Calculated properties

At the GGA-PBEsol level, Ag2 Ge1 Hg1 O4 (No. 39) shows a highest zone-center phonon frequency of the computed cell of 691.5 cm-1 and a relative energy vs. Fmm2 ordering of -0.865 meV per atom.

At the r²SCAN level, K4Na2Li2TeSe3 (Fmm2) shows a highest zone-center phonon frequency of the computed cell of 308.6 cm-1 and a ΔH<sub>mix</sub> relative to K<sub>2</sub>NaLiTe<sub>2</sub> (P-4m2) and K<sub>2</sub>NaLiSe<sub>2</sub> (P-4m2) of 9.654 meV per atom.

At the HSE level, MgCdZn<sub>2</sub>S<sub>4</sub> (I-42m) shows a highest zone-center phonon frequency of the computed cell of 366.1 cm-1.

At the GAM level, HgPbSe<sub>2</sub> (P-4m2) shows a highest zone-center phonon frequency of the computed cell of 132.5 cm-1 and a ΔH<sub>mix</sub> relative to HgSe (F-43m) and PbSe (F-43m) of 31.17 meV per atom.

At the HSE level, GaB<sub>3</sub>N<sub>4</sub> (P-43m) shows a highest zone-center phonon frequency of the computed cell of 1055 cm-1 and a ΔH<sub>mix</sub> relative to GaN (F-43m) and BN (F-43m) of 359.8 meV per atom.

According to PET-OMat-S (machine-learned potential), Pd<sub>3</sub>TeSe (R3) has a highest zone-center phonon frequency of the computed cell of 194.1 cm-1 and a ΔH<sub>mix</sub> relative to Pd<sub>3</sub>Te<sub>2</sub> (R32) and Pd<sub>3</sub>Se<sub>2</sub> (R32) of -2.383 meV per atom.

At the GGA-PBEsol level, cubic Sr<sub>2</sub>Si shows a highest zone-center phonon frequency of the computed cell of 216.1 cm-1.

According to EAM (force field), TaW<sub>4</sub> (P-1) has a highest zone-center phonon frequency of the computed cell of 224.1 cm-1.

According to GGA-PBEsol, PbCdSn<sub>2</sub>Te<sub>2</sub>Se<sub>2</sub> (Pmmm) has a highest zone-center phonon frequency of the computed cell of 136.2 cm-1.

According to GGA-PBEsol, AgBi<sub>2</sub>PO<sub>6</sub> (P2/m) has a highest zone-center phonon frequency of the computed cell of 591.9 cm-1.

According to HSE, BaPb<sub>5</sub>Sr<sub>2</sub>Ta<sub>4</sub>O<sub>18</sub> (P-6) has a highest zone-center phonon frequency of the computed cell of 821.5 cm-1 and a ΔH<sub>mix</sub> relative to Ba<sub>3</sub>SrTa<sub>2</sub>O<sub>9</sub> (P63/m) and Pb<sub>3</sub>SrTa<sub>2</sub>O<sub>9</sub> (P63/m) of -6.119 meV per atom.

At the HSE level, Rb2ZrClI4Br (I4mm) shows a highest zone-center phonon frequency of the computed cell of 318.2 cm-1.

According to SevenNet-l3i5 (machine-learned potential), Ba<sub>2</sub>Ca<sub>2</sub>Ag<sub>4</sub>TeS<sub>3</sub>F<sub>4</sub> (I4mm) has a highest zone-center phonon frequency of the computed cell of 301.4 cm-1 and a ΔH<sub>mix</sub> relative to BaCaAg<sub>2</sub>Te<sub>2</sub>F<sub>2</sub> (P4mm) and BaCaAg<sub>2</sub>S<sub>2</sub>F<sub>2</sub> (P4mm) of 16.50 meV per atom.

According to PET-MAD-S 1.6+D3(BJ) (machine-learned potential), AlSF (P3m1) has a highest zone-center phonon frequency of the computed cell of 824.5 cm-1.

According to GGA-PBEsol, Zn<sub>4</sub>SnGeO<sub>8</sub> (C2/m) has a highest zone-center phonon frequency of the computed cell of 717.3 cm-1 and a ΔH<sub>mix</sub> relative to Zn<sub>2</sub>GeO<sub>4</sub> (Imma) and Zn<sub>2</sub>SnO<sub>4</sub> (Imma) of -1.947 meV per atom.

According to MACE-MPA-0 (machine-learned potential), YAg<sub>2</sub>Ga<sub>2</sub> (Fmmm) has a highest zone-center phonon frequency of the computed cell of 218.5 cm-1.

According to HSE, ZnCdHg<sub>2</sub>SeTe<sub>3</sub> (Pmm2) has a highest zone-center phonon frequency of the computed cell of 175.0 cm-1 and a ΔH<sub>mix</sub> relative to Cd<sub>2</sub>Hg<sub>2</sub>SeTe<sub>3</sub> (Pmm2) and Zn<sub>2</sub>Hg<sub>2</sub>SeTe<sub>3</sub> (Pmm2) of 7.689 meV per atom.